crystal  symmetry  functional  volume per atom [Å^3/atom]
Sc2CrIr9  P4/mmm  PET-OMat-S (machine-learned potential)  14.8